First-principles data

compound, symmetry, theory, remark, result
Na2LaSmS4, "P2/m, no. 10", r2SCAN, -, unit cell volume 197.1 Å³; number of atoms in the cell 8
Ba4Au4AsPBi2, P-6m2, PBEsol, -, unit cell volume 346.2 Å³; number of formula units Z 1
Zr4C3P, R-3m, r2SCAN+SOC, -, unit cell volume (hexagonal axes) 344.8 Å³; number of atoms in the cell 24
Mg3Zn2O5, R-3m, SevenNet-l3i5 (machine-learned potential), -, unit cell volume (hexagonal axes) 295.9 Å³; number of formula units Z 3
BaGa2GeSe6, "P1, no. 1", HSE06, -, unit cell volume 276.4 Å³; number of formula units Z 1
RbLaS2, "R3m, no. 160", r2SCAN, -, unit cell volume (hexagonal axes) 372.6 Å³; number of atoms in the cell 12
K3MoO5, "P4/nmm, no. 129", r2SCAN+U, -, unit cell volume 365.0 Å³; number of atoms in the cell 18
SiH, "Pnma, no. 62", r2SCAN, -, unit cell volume (16 atoms) 244.2 Å³
LuGaSe2, "Pm, no. 6", MACE-MPA-0 (machine-learned potential), doubtful, unit cell volume 89.20 Å³; number of formula units Z 1; volume per atom 22.30 Å³
CuIn2SnBi, P3m1, HISS, -, unit cell volume 128.1 Å³; number of atoms in the cell 5
MnP-type PdSi, -, PET-OMAD-S (machine-learned potential), -, unit cell volume 116.2 Å³; number of atoms in the cell 8
RuInSn, "P4/nmm, no. 129", r2SCAN, -, unit cell volume 122.5 Å³; number of atoms in the cell 6
KMgAsSe3, "P21/m, no. 11", r2SCAN+rVV10, -, unit cell volume 330.8 Å³; number of atoms in the cell 12
GeBi2Se2Te2, "I-4m2, no. 119", LDA, -, unit cell volume 419.5 Å³; number of atoms in the cell 14
Zr2InAl, "I-4m2, no. 119", rev-vdW-DF2, -, unit cell volume 169.9 Å³; number of formula units Z 2
α-AgF2, Pbca, rev-vdW-DF2, -, unit cell volume (Z = 4) 168.3 Å³; volume per atom 14.02 Å³